Computed values

Formula & Symmetry & Functional & Result \\
\hline
HgZnS2 & P-4m2 & r2SCAN & average Bader volume per Hg atom 24.4 Å³; average Bader volume per Zn atom 13.5 Å³; average Bader volume per S atom 26.1 Å³ \\
Y$_{2}$Ta$_{4}$In$_{3}$C$_{3}$ & C2/c & r2SCAN & average Bader volume per Y atom 15.2 Å³; average Bader volume per Ta atom 15.3 Å³; average Bader volume per In atom 25.5 Å³; average Bader volume per C atom 13.2 Å³ \\
ScMnPt$_{6}$ & P4/mmm & r2SCAN & average Bader volume per Sc atom 9.0 Å³; average Bader volume per Mn atom 9.7 Å³; average Bader volume per Pt atom 17.4 Å³ \\